Calculated properties

Ba2AgNiSb2 (space group P-6m2) by PBEsol => unit cell volume 173.6 Å³, number of formula units Z 1
SnPbSe$_{2}$ (space group No. 129) by PET-OMAD-S (machine-learned potential) => cell volume (Z = 2) 219.3 Å³, volume per atom 27.41 Å³
Na2Cd3Se2S2 (space group Cmm2) by PBEsol => unit cell volume 468.7 Å³, number of atoms in the cell 18
serrabrancaite (MnPO$_{4}$·H$_{2}$O) by r2SCAN+U+rVV10 => conventional cell volume (Z = 4) 349.9 Å³
Pd5Cd5Sb (space group I4mm) by r2SCAN+rVV10 => cell volume V 390.9 Å³, number of atoms in the cell 22
Mg$_{4}$NbV$_{4}$P$_{15}$O$_{48}$ (space group No. 1) by r2SCAN+U => unit cell volume 882.7 Å³, number of atoms in the cell 72, volume per atom 12.26 Å³
Pb$_{2}$ScTaO$_{6}$ (space group No. 123) by PBEsol => volume of the conventional unit cell 133.2 Å³, number of formula units Z 1, volume per atom 13.32 Å³
Ga$_{4}$Se$_{3}$S$_{2}$ (space group No. 12) by PBEsol => unit cell volume 357.6 Å³, number of atoms in the cell 18
BaSrSnO$_{4}$ (space group No. 63) by SevenNet-0 (machine-learned potential) => unit cell volume (28 atoms) 455.5 Å³
Bi2In2S3O3 (space group P1) by MACE-MPA-0 (machine-learned potential) => unit-cell volume (10 atoms) 205.5 Å³
La$_{3}$MnBi$_{5}$ (space group No. 193) by r2SCAN+rVV10 => unit cell volume (Z = 2) 535.1 Å³
Pd2PtBi4 (space group C2/m) by r2SCAN+rVV10 => unit cell volume (14 atoms) 338.9 Å³